Calculated properties

1. HgBe₂Te₃ (Cmc2₁): r²SCAN+rVV10 calculated least direct gap 1.81 eV